First-principles data

r2SCAN+DMFT at 600 K with no U on the anions, paramagnetic, from the conductivity under 0.5 eV gives Ni4In7SnO16 in P2/m (double counting: following, bands: r2scan, kelvin: 600, wavelength: 5000) a plasma energy of the conductivity under 0.5 eV by DMFT of 2.34 eV.